Within r2SCAN, YSc2Au4Zn (space group R-3m) is found to have a Poisson ratio of 0.40, a density of 10.9 g/cm³ and a hydrostatic bulk modulus of 92.0 GPa.